First-principles data

When tetragonal InRu3V2 in P4/mmm is calculated with DFT (PBEsol), the cell volume (Z = 1) is 85.20 Å³.
When monoclinic In2SeTe in Cm is calculated with PBE+D3(BJ), the cell volume is 777.1 Å³ and the number of formula units Z is 6.
When monoclinic MoO3·2H2O in C2/m is calculated with r2SCAN+rVV10, the cell volume is 418.0 Å³ and the number of atoms in the cell is 40.
When rhombohedral In2SSe in R3m is calculated with PBE+D3(BJ), the cell volume (hexagonal axes) is 333.1 Å³ and the number of formula units Z is 3.
When hexagonal iron telluride in P63/mmc is calculated with DFT (PBEsol), the cell volume (4 atoms) is 69.15 Å³.
When orthorhombic Ag9Au in Pmmm is calculated with PET-MAD-S 1.6 (machine-learned potential), the cell volume (10 atoms) is 174.9 Å³.
We ran DFT (r2SCAN) on Zr3MnIr2 in P4/mmm and found that its cell volume (6 atoms) is 108.8 Å³.
We ran hybrid DFT (HSE06) on tetragonal AuHfSi2 in P4/nmm and found that its cell volume (8 atoms) is 133.9 Å³.
We ran MACE-MPA-0 (machine-learned potential) on TiZrSnSiO8 in P-1 and found that its cell volume is 132.6 Å³ and its number of atoms in the cell is 12.
When orthorhombic B4MnVW in Imm2 is calculated with DFT (r2SCAN), the cell volume is 122.6 Å³, the number of atoms in the cell is 14 and the volume per atom is 8.760 Å³.
When tetragonal Li4O4Ru in I4/m is calculated with SevenNet-l3i5 (machine-learned potential), the cell volume (Z = 2) is 194.0 Å³.
When triclinic BiCaO6SrY in P-1 is calculated with DFT (r2SCAN), the cell volume is 287.2 Å³, the number of atoms in the cell is 20 and the volume per atom is 14.36 Å³.
When tetragonal AcAl2 in P4/nmm is calculated with DFT (r2SCAN), the cell volume is 159.9 Å³ and the number of atoms in the cell is 6.
We ran SevenNet-l3i5 (machine-learned potential) on orthorhombic F5KMnRb in Pmmm and found that its cell volume (Z = 1) is 155.0 Å³.
We ran PET-OMAD-S (machine-learned potential) on SrPt3Ga4 in P4/mmm and found that its cell volume (Z = 1) is 150.6 Å³.
When monoclinic Li2MgSe4Zr in P2/m is calculated with PET-MAD-S 1.6 (machine-learned potential), the cell volume is 164.7 Å³ and the number of formula units Z is 1.
We ran DFT (r2SCAN) on Pu2Ni2Sn in P4/mbm and found that its cell volume (Z = 2) is 198.3 Å³ and its volume per atom is 19.83 Å³.
We ran hybrid DFT (HSE06) on Hf3Pt2Ag3 in P-62m and found that its cell volume (8 atoms) is 152.6 Å³.
We ran DFT (PBEsol) on rhombohedral BiCl6InK2 in R3 and found that its cell volume (hexagonal axes) is 991.9 Å³ and its number of atoms in the cell is 30.
We ran DFT (PBEsol) on rhombohedral GaN6Sc3Y2 in R3 and found that its cell volume (hexagonal axes, 36 atoms) is 507.0 Å³ and its volume per atom is 14.08 Å³.
When tetragonal AsGeTi in I4mm is calculated with hybrid DFT (HSE06), the cell volume (Z = 2) is 94.38 Å³.
When orthorhombic BiCdSbSn in I212121 is calculated with DFT (r2SCAN), the cell volume (16 atoms) is 584.4 Å³.
We ran DFT (r2SCAN) on hexagonal AlFe3Sc2 in P63/mmc and found that its cell volume (12 atoms) is 183.4 Å³.
We ran DFT (PBEsol) on trigonal Pb3SSe2 in P-3m1 and found that its cell volume is 164.8 Å³, its number of atoms in the cell is 6 and its volume per atom is 27.46 Å³.
When B2 CoAl in Pm-3m is calculated with DFT (PBE), the cell volume is 22.95 Å³ and the number of formula units Z is 1.
When triclinic InLa3Te6 in P-1 is calculated with r2SCAN+rVV10, the cell volume is 687.4 Å³ and the number of formula units Z is 2.
We ran GFN1-xTB (tight binding) on trigonal AlGaInP3 in P3m1 and found that its cell volume (6 atoms) is 139.3 Å³ and its volume per atom is 23.21 Å³.
When orthorhombic F6NaTlZn2 in Pmm2 is calculated with SevenNet-0 (machine-learned potential), the cell volume is 141.7 Å³ and the number of atoms in the cell is 10.
We ran DFT (r2SCAN) on trigonal BeHMgSb in P3m1 and found that its cell volume (Z = 1) is 62.01 Å³.
When triclinic Au2O5TiZr in P-1 is calculated with r2SCAN+U, the cell volume (Z = 2) is 252.7 Å³.
When trigonal K3NaO6Te2 in P-3 is calculated with DFT (PBEsol), the cell volume is 217.1 Å³, the number of formula units Z is 1 and the volume per atom is 18.09 Å³.
When Ag5Si in P-62m is calculated with DFT (PBEsol), the cell volume (6 atoms) is 97.28 Å³.